DFT results

Formula & Space group & Functional & Mean interband ε″ (800–2500 nm) \\
\hline
Sc6Ge2As3Te & C2/m & r²SCAN & 17 \\